Calculated properties

orthorhombic FeCrS3 (Pnma, #62) was studied in r²SCAN+rVV10, where its unit-cell volume equals 364.2 Å³, its number of formula units Z equals 4 and its volume per atom equals 18.21 Å³.

Within GGA-PBE, tetragonal Tl3PbBr5 (trithallium lead pentabromide) (I4/mcm, #140) is found to have a unit-cell volume of 1330 Å³ and a number of formula units Z of 4.

Within r²SCAN, orthorhombic BaSi2O2N2 (Pbcn, #60) is found to have a cell volume V (28 atoms) of 371.6 Å³.

Within GGA-PBEsol, monoclinic Sb2O5 (antimony pentoxide) (C2/c, #15) is found to have a unit cell volume of 327.3 Å³ and a number of formula units Z of 4.

Within r²SCAN+rVV10, cubic Hf4Zn2N (Fd-3m, #227) is found to have a unit cell volume (Z = 16) of 1831 Å³.

Mg3Y (Pm-3m) was studied in MS1, where its cell volume V equals 102.0 Å³ and its number of atoms in the cell equals 4.

L10-ordered MnGa was studied in r²SCAN, where its cell volume V equals 28.32 Å³ and its number of atoms in the cell equals 2.

AuSbTeO6 (P-31c) was studied in r²SCAN, where its cell volume V equals 250.6 Å³, its number of formula units Z equals 2 and its volume per atom equals 13.92 Å³.

Within r²SCAN, rhombohedral Rb3Ru2O8 (R-3m, #166) is found to have a cell volume V (hexagonal axes, 39 atoms) of 719.9 Å³.

Within OFR2, hexagonal Ti2PtNiAl2 (P-6m2, #187) is found to have a volume of the unit cell of 86.41 Å³, a number of formula units Z of 1 and a volume per atom of 14.40 Å³.

Within r²SCAN, BaCa3 (Fm-3m) is found to have a cell volume (16 atoms) of 755.3 Å³.

Within r²SCANh, NiAl3V4O16 (P-1) is found to have a unit cell volume (Z = 1) of 258.0 Å³.